DFT results

ZrNi6Ge6 in P6/mmm / r2SCAN / ΔE_hull: 70 meV per atom / cohesive energy per atom: 4.71 eV atom⁻¹ / DOS at the Fermi level: 0.70 per eV per atom / Sommerfeld parameter γ from the bare DOS at EF: 21.3 mJ/(mol K²) / volumetric mass density: 8.46 g/cm^3
Cu₃Cr₄Se₈ in Imm2, orthorhombic / r2SCAN / ΔE_hull: 19 meV per atom / cohesive energy per atom: 3.70 eV atom⁻¹ / DOS at the Fermi level: 0.30 per eV per atom / Sommerfeld parameter γ from the bare DOS at EF: 10.6 mJ/(mol K²) / volumetric mass density: 5.84 g/cm^3
Ag₂PbInCl₈ in P2/m, monoclinic / r2SCAN+rVV10 / ΔE_hull: 57 meV per atom / cohesive energy per atom: 2.94 eV atom⁻¹ / DOS at the Fermi level: 0.29 per eV per atom / Sommerfeld parameter γ from the bare DOS at EF: 8.2 mJ/(mol K²) / volumetric mass density: 4.37 g/cm^3 / formation energy per atom including spin-orbit coupling: -1.036 eV atom⁻¹
Ni12AlSb3 in P4/mmm / r2SCAN / ΔE_hull: 24 meV per atom / cohesive energy per atom: 4.37 eV atom⁻¹ / DOS at the Fermi level: 0.54 per eV per atom / Sommerfeld parameter γ from the bare DOS at EF: 20.3 mJ/(mol K²) / volumetric mass density: 9.37 g/cm^3 / formation energy per atom including spin-orbit coupling: -0.175 eV atom⁻¹
Ti₂Rh₉Pd in P4/mmm, tetragonal / r2SCAN / ΔE_hull: 31 meV per atom / cohesive energy per atom: 5.63 eV atom⁻¹ / DOS at the Fermi level: 0.87 per eV per atom / Sommerfeld parameter γ from the bare DOS at EF: 24.5 mJ/(mol K²) / volumetric mass density: 11.17 g/cm^3
Ba₆NiAg₂ in P2₁/c, monoclinic / r2SCAN / ΔE_hull: 27 meV per atom / cohesive energy per atom: 2.61 eV atom⁻¹ / DOS at the Fermi level: 0.75 per eV per atom / Sommerfeld parameter γ from the bare DOS at EF: 16.02 mJ/(mol K²) / volumetric mass density: 4.57 g/cm^3
In₄GaBi₂ in Cmmm, orthorhombic / r2SCAN+rVV10 / ΔE_hull: 118 meV per atom / cohesive energy per atom: 2.58 eV atom⁻¹ / DOS at the Fermi level: 0.44 per eV per atom / Sommerfeld parameter γ from the bare DOS at EF: 7.21 mJ/(mol K²) / volumetric mass density: 8.13 g/cm^3 / formation energy per atom including spin-orbit coupling: 0.085 eV atom⁻¹
Sc₂Pt₂Au in P4/mbm, tetragonal / r2SCAN / ΔE_hull: 40 meV per atom / cohesive energy per atom: 5.68 eV atom⁻¹ / DOS at the Fermi level: 0.66 per eV per atom / Sommerfeld parameter γ from the bare DOS at EF: 7.70 mJ/(mol K²) / volumetric mass density: 12.28 g/cm^3 / formation energy per atom including spin-orbit coupling: -1.097 eV atom⁻¹
Sr₂Zn₄Ga₃Sn in P-4m2, tetragonal / r2SCAN / ΔE_hull: 44 meV per atom / cohesive energy per atom: 2.52 eV atom⁻¹ / DOS at the Fermi level: 0.33 per eV per atom / Sommerfeld parameter γ from the bare DOS at EF: 7.7 mJ/(mol K²) / volumetric mass density: 6.01 g/cm^3 / formation energy per atom including spin-orbit coupling: -0.394 eV atom⁻¹
BaPd2In in P63/mmc / r2SCAN / ΔE_hull: 16 meV per atom / cohesive energy per atom: 3.84 eV atom⁻¹ / DOS at the Fermi level: 0.51 per eV per atom / Sommerfeld parameter γ from the bare DOS at EF: 4.76 mJ/(mol K²) / volumetric mass density: 7.41 g/cm^3
CaAgGa in P-6m2, hexagonal / r2SCAN / ΔE_hull: 46 meV per atom / cohesive energy per atom: 3.02 eV atom⁻¹ / DOS at the Fermi level: 0.46 per eV per atom / Sommerfeld parameter γ from the bare DOS at EF: 3.27 mJ/(mol K²) / volumetric mass density: 5.42 g/cm^3
PtPb₂ in I4/mcm, tetragonal / r2SCAN / ΔE_hull: 61 meV per atom / cohesive energy per atom: 3.94 eV atom⁻¹ / DOS at the Fermi level: 0.48 per eV per atom / Sommerfeld parameter γ from the bare DOS at EF: 3.36 mJ/(mol K²) / volumetric mass density: 14.15 g/cm^3 / formation energy per atom including spin-orbit coupling: -0.094 eV atom⁻¹
Sr₄In₃Si in Pmm2, orthorhombic / r2SCAN / ΔE_hull: 27 meV per atom / cohesive energy per atom: 2.91 eV atom⁻¹ / DOS at the Fermi level: 0.27 per eV per atom / Sommerfeld parameter γ from the bare DOS at EF: 5.20 mJ/(mol K²) / volumetric mass density: 4.41 g/cm^3
In₂Sn₂Bi in I4/mmm, tetragonal / r2SCAN+rVV10 / ΔE_hull: 117 meV per atom / cohesive energy per atom: 2.85 eV atom⁻¹ / DOS at the Fermi level: 0.46 per eV per atom / Sommerfeld parameter γ from the bare DOS at EF: 5.35 mJ/(mol K²) / volumetric mass density: 8.16 g/cm^3 / formation energy per atom including spin-orbit coupling: 0.108 eV atom⁻¹
Cr₃MnPt₁₂ in P4/mmm, tetragonal / r2SCAN / ΔE_hull: 0.0 meV per atom / cohesive energy per atom: 5.50 eV atom⁻¹ / DOS at the Fermi level: 1.06 per eV per atom / Sommerfeld parameter γ from the bare DOS at EF: 40.2 mJ/(mol K²) / volumetric mass density: 17.82 g/cm^3 / formation energy per atom including spin-orbit coupling: -0.364 eV atom⁻¹
Rh₂AuIn₂ in P4/mbm, tetragonal / r2SCAN / ΔE_hull: 95 meV per atom / cohesive energy per atom: 4.14 eV atom⁻¹ / DOS at the Fermi level: 0.39 per eV per atom / Sommerfeld parameter γ from the bare DOS at EF: 4.55 mJ/(mol K²) / volumetric mass density: 11.97 g/cm^3 / formation energy per atom including spin-orbit coupling: -0.314 eV atom⁻¹
TaNbB₃ in Cmcm, orthorhombic / r2SCAN / ΔE_hull: 0.0 meV per atom / cohesive energy per atom: 7.41 eV atom⁻¹ / DOS at the Fermi level: 0.26 per eV per atom / Sommerfeld parameter γ from the bare DOS at EF: 3.10 mJ/(mol K²) / volumetric mass density: 10.16 g/cm^3 / formation energy per atom including spin-orbit coupling: -0.821 eV atom⁻¹
Zr2Zn3Al3 in Pmmm / r2SCAN / ΔE_hull: 6 meV per atom / cohesive energy per atom: 3.81 eV atom⁻¹ / DOS at the Fermi level: 0.28 per eV per atom / Sommerfeld parameter γ from the bare DOS at EF: 5.36 mJ/(mol K²) / volumetric mass density: 5.74 g/cm^3
IrSnP in P2₁/c, monoclinic / r2SCAN / ΔE_hull: 83 meV per atom / cohesive energy per atom: 5.07 eV atom⁻¹ / DOS at the Fermi level: 0.29 per eV per atom / Sommerfeld parameter γ from the bare DOS at EF: 2.07 mJ/(mol K²) / volumetric mass density: 9.94 g/cm^3 / formation energy per atom including spin-orbit coupling: -0.469 eV atom⁻¹
Y6S5 in C2/m / r2SCAN / ΔE_hull: 0.0 meV per atom / cohesive energy per atom: 5.66 eV atom⁻¹ / DOS at the Fermi level: 0.43 per eV per atom / Sommerfeld parameter γ from the bare DOS at EF: 11.2 mJ/(mol K²) / volumetric mass density: 4.64 g/cm^3
Li₄MgGa in P6/mmm, hexagonal / r2SCAN / ΔE_hull: 2 meV per atom / cohesive energy per atom: 1.99 eV atom⁻¹ / DOS at the Fermi level: 0.35 per eV per atom / Sommerfeld parameter γ from the bare DOS at EF: 4.92 mJ/(mol K²) / volumetric mass density: 1.97 g/cm^3
BaPd2Ge in Cmcm / r2SCAN / ΔE_hull: 55 meV per atom / cohesive energy per atom: 4.21 eV atom⁻¹ / DOS at the Fermi level: 0.41 per eV per atom / Sommerfeld parameter γ from the bare DOS at EF: 3.84 mJ/(mol K²) / volumetric mass density: 7.46 g/cm^3
YHgIn₂ in P4/mmm, tetragonal / r2SCAN / ΔE_hull: 0.0 meV per atom / cohesive energy per atom: 2.84 eV atom⁻¹ / DOS at the Fermi level: 0.32 per eV per atom / Sommerfeld parameter γ from the bare DOS at EF: 3.04 mJ/(mol K²) / volumetric mass density: 8.98 g/cm^3 / formation energy per atom including spin-orbit coupling: -0.522 eV atom⁻¹
Ti₃Pd₂Al₂ in R-3m, rhombohedral / r2SCAN / ΔE_hull: 32 meV per atom / cohesive energy per atom: 4.78 eV atom⁻¹ / DOS at the Fermi level: 0.33 per eV per atom / Sommerfeld parameter γ from the bare DOS at EF: 5.53 mJ/(mol K²) / volumetric mass density: 6.18 g/cm^3